First-principles data

La3Pd4Ga4 (Immm) by DFT (PBEsol) -> volume 21 Å³ per atom
Al2IrCoFe2Hf2 (P-4m2, tetragonal), 57Fe Mössbauer spectrum by r2SCAN meta-GGA -> mean isomer shift against α-iron 0.23 mm/s
Ti2SiSb3 (P-4m2, tetragonal) by r2SCAN meta-GGA -> plasma frequency 2.86 eV, rms Fermi velocity 4.16 ×10⁵ m/s, resistivity times mean free path 26.0 ×10⁻¹⁶ Ω m², lowest plasma frequency 1.44 eV, highest plasma frequency 3.36 eV, resistivity times mean free path along best axis 19.0 ×10⁻¹⁶ Ω m²
MgFeCl6 (R-3), spins alternating (10-11) planes by DFT (PBEsol) -> density 3.032 g/cm³, mean distance to the nearest neighbour 2.265 Å
Y4CaTe5 (I4/m, tetragonal) by r2SCAN+rVV10 -> absorption of a small sphere in water (400 to 700 nm) 18 μm²/μm³, absorption of a small sphere in water (700 to 1350 nm) 26 μm²/μm³
CuAgY2O4 (P-6m2, hexagonal), conduction-band electrons by HSE06+SOC -> Seebeck coefficient at 300 K (doping 1e+18 per cm³) -486 μV/K, Seebeck coefficient at 300 K (doping 1e+19 per cm³) -290 μV/K, Seebeck coefficient at 300 K (doping 1e+20 per cm³) -117 μV/K, Seebeck coefficient at 300 K (doping 1e+21 per cm³) -35 μV/K
cubic YB12(100) on a tetragonal CuBSe2(101) substrate by r2SCAN+rVV10 (remark: this method failed a lab check: work of separation) -> work of separation 1.75 J/m²
Ni3CdN (Pm-3m) by r2SCAN meta-GGA -> plasma frequency 3.58 eV, rms Fermi velocity 3.35 ×10⁵ m/s, resistivity times mean free path 13.6 ×10⁻¹⁶ Ω m²
Fe8As (I4/mmm, tetragonal) by r2SCAN meta-GGA -> log moment slope with log volume 0.56, hydrostatic bulk modulus 159 GPa
Zn3BeS4 (I-42m) by r2SCAN, at 300 K with vibrations -> volume at 300 K with vibrations by r2SCAN 18.33 Å³ per atom
GaNi6Te2 (I-4m2, tetragonal) by r2SCAN meta-GGA -> density 8.26 g/cm³, energy above competing phases 109 meV/atom, cohesive energy 4.06 eV/atom, states at Fermi level 0.49 per eV per atom
YPSe3S (P-1, triclinic) by r2SCAN+rVV10 -> hole mass (at 12° from the normal to the ac plane) 0.64 m_e, hole mass (at 21° from [101]) 2.0 m_e, hole mass (at 22° from the normal to the bc plane) 35 m_e
CsFe3Se2O6F6 (P-3m1, trigonal) by r2SCAN+U -> mean phonon frequency (Cs) 55 cm-1, mean phonon frequency (Fe) 270 cm-1, mean phonon frequency (Se) 252 cm-1, mean phonon frequency (O) 443 cm-1, mean phonon frequency (F) 272 cm-1
YLa2K3S6 (C2/m, monoclinic) by r2SCAN+rVV10 -> electrons per atom (filled shells, S 3p) 4.9, band centre from the valence band top (filled shells, S 3p) -1.08 eV
PoS (P1, triclinic) by r2SCAN+rVV10 -> electron mass within layers 0.49 m_e, electron density of states mass 0.48 m_e, effective density of conduction states at 300 K 8.3e+18 per cm³, distance to the next conduction band 0.41 eV, hole mass 0.31 m_e, hole mass within layers 0.23 m_e
TlCdMnCl5 (C2/c) by r2SCAN+U+rVV10 -> distance to the next valence band of its spin 0.00 eV
Al2Ga2ScN5 (R3m, rhombohedral), +1% biaxial strain in the (0001) plane by HSE12 -> theoretical smallest direct gap 4.142 eV, energy relative to the unstrained cell 3.072 meV/atom, mean in-plane stress, positive in tension 4.213 GPa
SrO2 (Pa-3, cubic) by DD-PBE0 -> theoretical smallest direct gap 6.920 eV
amorphous In65Mg14Ge13Zn8 oxide by r2SCAN with HSE06's shift (remark: a learned potential made the glass) -> refractive index at 633 nm 2.040
CrSiTe3 (R-3, rhombohedral), at 300 K by r2SCAN+rVV10 -> frequency below which heat is carried in 100 nm grains (50%) 54 cm-1, frequency below which heat is carried in 100 nm grains (90%) 85 cm-1
Cu2HfY (P4/mmm, tetragonal) by r2SCAN meta-GGA -> plasma frequency 4.13 eV, rms Fermi velocity 4.07 ×10⁵ m/s, resistivity times mean free path 12.7 ×10⁻¹⁶ Ω m², lowest plasma frequency 2.92 eV, highest plasma frequency 4.61 eV, resistivity times mean free path along best axis 10.3 ×10⁻¹⁶ Ω m²
Mo2PmTlO8 (P4/nnc, tetragonal) by r2SCAN meta-GGA -> distance to the next valence band 0.00 eV
MnCaO2 (Fd-3m, cubic) by HSE06 hybrid DFT -> theoretical least direct gap 4.19 eV
P2Te3O11 (P2_1/c, monoclinic) by r2SCAN meta-GGA -> electron Frohlich coupling 5.36, electron polaron binding 359 meV, hole Frohlich coupling 9.51, mean longitudinal polar phonon 62 meV
AgRuAs (P4/nmm, tetragonal) by r2SCAN meta-GGA -> field gradient Vzz (As) -5.97 ×10²¹ V/m², field gradient's asymmetry (As) 0.00, quadrupole coupling size (As) 44.9 MHz, highest NQR line (As) 22.5 MHz
zircon-type ScVO4 (I41/amd), Zr on Sc's site by r2SCAN with HSE06 band edges (remark: further charges may be stable) -> unpaired electrons (charge +1) 0.00, unpaired electrons (charge 0) 1
IrCaGe (P2_1/c, monoclinic) by r2SCAN meta-GGA -> states at the Fermi level per eV per atom of its element (Ca 3d) 0.18, states at the Fermi level per eV per atom of its element (Ir 5d) 0.35, states at the Fermi level per eV per atom of its element (Ge 4s) 0.024, states at the Fermi level per eV per atom of its element (Ge 4p) 0.24
K2ReCl5F (I4mm) by r2SCAN+rVV10 -> distance to the next valence band of its spin 0.16 eV
TaRuN2 (Pmma) by DFT (PBEsol) -> density of states within about 0.2 eV of the Fermi level 0.555 states/eV per atom, shear modulus (Hill average) 169.3 GPa, Young's modulus (Hill average) 436.5 GPa, Poisson's ratio (Hill average) 0.289, longitudinal speed of sound in a polycrystal 6.661 km/s, transverse speed of sound in a polycrystal 3.629 km/s
BiNiO(AsO4) (P-1) by r2SCAN+U -> electron mass (at 13° from c) 0.91 m_e, electron mass (at 9° from a) 1.5 m_e, electron mass (at 11° from the normal to the ac plane) 2.8 m_e
Au2GeSe3 (Cmc2_1, orthorhombic) by r2SCAN meta-GGA -> theoretical band gap 0.8 eV
double perovskite TaScBa2O6, V_Ba by r2SCAN with HSE06 band edges (remark: further charges may be stable) -> unpaired electrons (charge +2) 0.00, unpaired electrons (charge -1) 1, unpaired electrons (charge -2) 0.00